Simulation summary

SrAg2SiSe2S2 [C2], (100) surface, ending in Ag over SeS / DFT (r2SCAN) / surface energy per unit area 0.37 J m⁻²
BaNiCuP2 [I-4m2, No. 119] / DFT (r2SCAN) / Ba 5p PDOS per atom integrated over occupied states 6.0 / occupied Ba 5p band center relative to the Fermi level -13.58 eV / Ni 3d PDOS per atom integrated over occupied states 8.9 / occupied Ni 3d band center relative to the Fermi level -2.27 eV / Cu 3d PDOS per atom integrated over occupied states 9.7 / occupied Cu 3d band center relative to the Fermi level -3.73 eV
Li3PrBi2 [P-3m1, No. 164], negative charge carriers (e⁻) / hybrid DFT (HSE06) / max. power factor/τ (T = 300 K) 12 ×10¹⁰ W/(m K² s) / max. power factor/τ (T = 600 K) 39 ×10¹⁰ W/(m K² s) / max. power factor/τ (T = 900 K) 71 ×10¹⁰ W/(m K² s)
Ti2MnIr2AgGa2 [P-4m2, No. 115] / DFT (r2SCAN) / Bader partial charge averaged over Ti sites 1.43 e / Bader partial charge averaged over Mn sites 0.33 e / Bader partial charge averaged over Ir sites -1.70 e / Bader partial charge averaged over Ag sites -0.31 e / Bader partial charge averaged over Ga sites 0.26 e
GaPSe4 [P-42c, No. 112] / hybrid DFT (HSE06) / computed electronic band gap 2.32 eV
Gd(NO3)(OH)2 [P21, No. 4] / r2SCAN+rVV10 / H 1s PDOS per atom integrated over occupied states 0.3 / band center ε_1s − E_VBM of occupied H states -4.94 eV / O 2p PDOS per atom integrated over occupied states 4.7 / band center ε_2p − E_VBM of occupied O states -2.56 eV
Cu6NbVTe8 [P-42m, No. 111], magnesium dopant on a copper site, 2f position, fractional coordinates 0.5, 0, 0.5, optimal growth conditions for forming this defect / r2SCAN+rVV10 with HSE06 band edges / energy of formation for net charge +1 with the electron chemical potential at the VBM 0.72 eV / energy of formation for net charge 0 with the electron chemical potential at the VBM 1.21 eV / energy of formation for net charge -1 with the electron chemical potential at the VBM 2.06 eV / energy of formation for net charge -2 with the electron chemical potential at the VBM 3.47 eV
GaBNAs [P-6m2, No. 187], under biaxial strain of -1% in the (0001) plane / rev-vdW-DF2 / V/N 16.0 Å^3/atom
SrCaMgSbAs [Cmc21, No. 36] / r2SCAN+rVV10 / energy of the nonpolar reference structure relative to the polar phase 62.1 meV/atom
BaLaZn2Si2 [P-3m1, No. 164] / DFT (r2SCAN) / interband imaginary permittivity ε″ at 0.5 eV 14 / interband imaginary permittivity ε″ at 0.75 eV 5.1 / interband imaginary permittivity ε″ at 1 eV 6.6 / interband imaginary permittivity ε″ at 1.25 eV 16 / interband imaginary permittivity ε″ at 1.5 eV 19 / interband imaginary permittivity ε″ at 2 eV 16
SrZrO2Se [P4mm, No. 99] / DFT (r2SCAN) / m_e* 0.49 m₀
ScRuP [P-62m, No. 189], neutral ruthenium monovacancy, under ruthenium-rich conditions / DFT (r2SCAN) / E_f 1.36 eV
Pb2Si3C3 [Pm] / r2SCAN+SOC / V/N 16.5 Å^3/atom
BaSn(AsO4)2 [C2/m] / DFT (r2SCAN) / E_f -1.92 eV per atom
altaite (PbTe) / r2SCAN+rVV10 / bulk modulus 45 GPa [experimental value: bulk modulus = 38.9 GPa (NaCl-type, 298 K, X-ray diffraction)]
Pb3ZrTi2O9 [Pmm2, No. 25], lead monovacancy, 2g (0, 0.33, 0.0), in the defect's most favourable growth limit / r2SCAN with HSE06 band edges (remark: further charges may be stable) / formation energy with the Fermi level at midgap 0.14 eV
CaU3P4 [Cmmm] / DFT (r2SCAN) / E_f -1.35 eV per atom
Ba2VS2Se2 [I4/mmm] / DFT (PBEsol) / transverse sound velocity v_t of the polycrystalline aggregate 2.329 km/s / Θ_D (elastic) 265.7 K
C15H6F4INO [P21, No. 4] / r2SCAN+rVV10 / C 2p PDOS per atom integrated over occupied states 2.5 / band center ε_2p − E_VBM of occupied C states -5.17 eV / H 1s PDOS per atom integrated over occupied states 0.7 / band center ε_1s − E_VBM of occupied H states -5.75 eV / O 2p PDOS per atom integrated over occupied states 4.1 / band center ε_2p − E_VBM of occupied O states -5.49 eV
NaSmSe2 [R-3m, No. 166], selenium monovacancy, under the most favorable growth conditions for the defect / r2SCAN+rVV10 with HSE06 band edges (remark: further charges may be stable) / energy of formation for net charge +2 with the electron chemical potential at the VBM -2.38 eV / energy of formation for net charge +1 with the electron chemical potential at the VBM -0.80 eV / energy of formation for net charge 0 with the electron chemical potential at the VBM 1.59 eV
HfBr2I2 [P-1], Cl substituting for I, 1 in 12 / r2SCAN+D3(BJ)-ATM / computed widest DOS gap near the Fermi level E_F 2.795 eV / computed gap between the highest occupied and lowest unoccupied levels 2.795 eV
Yb2Mn12P7 [P-6, No. 174] / DFT (r2SCAN) / bulk modulus B 81 GPa
Sn2Nb2O7 pyrochlore / DFT (r2SCAN) / shear elastic modulus 85.9 GPa / Young's modulus 217 GPa / Poisson's coefficient ν 0.26 / density 5.94 g/cc / incompressibility K 153 GPa / universal anisotropy index A^U 0.09
MnIrCuZn [F-43m, No. 216] / PET-OMat-S (machine-learned potential) (remark: not the ground state) / E_f -0.09 eV per atom
ScSnF7 [P21, No. 4] / DFT (r2SCAN) / splitting of the top two valence bands 0.05 eV
NaLiCuF6 [P-31c] / PBEsol+U (remark: doubtful: the average over energy may be far from the value at the Fermi level itself, and can even change the other way) / density of states N(E) averaged over approximately E_F ± 0.4 eV 0.548 states/eV per atom
Sr3Ca2(PO4)3F [P1, No. 1] / DFT (r2SCAN) / E_hull 4 meV/atom / cohesive energy 5.86 eV per atom / density 3.80 g/cc
Rb3AgCd2F9 [P-3m1, No. 164] / DFT (r2SCAN) / mean atomic spin moment of silver including its induced spin density 1 μ_B
Cr3Si on 3C-SiC(001) / DFT (r2SCAN) / interface energy E_int 2.66 J m⁻²
T-La2CuO4 [I4/mmm, No. 139], neutral oxygen monovacancy, 4c site (0, 0.5, 0), under O-rich conditions / DFT (r2SCAN) (remark: Another defect let the crystal relax to a form that is 3 meV per atom lower, so the crystal is unstable at 0 K, and these numbers are for the undistorted form) / E_f 3.10 eV
Sr2CrO4Cl [Pbcm, No. 57] / r2SCAN+U / magnetic moment 0.12 Bohr magnetons per atom
MnNi5Rh2 [Pbam, No. 55] / DFT (r2SCAN) / magnetization 1.10 T / spin polarisation P(E_F) -51 %